Simulation summary

r2SCAN+rVV10 run on Sb4(P2Se6)3 in P21/c finished: in-plane me* = 0.74 m₀, density-of-states mass of conduction electrons = 1.6 m₀, conduction band effective density of states Nc at 300 K = 5.1e+19 per cm³, spacing of the two lowest CBs = 0.00 eV, mh = 2.1 m₀, effective hole mass in the layer plane = 1.9 m₀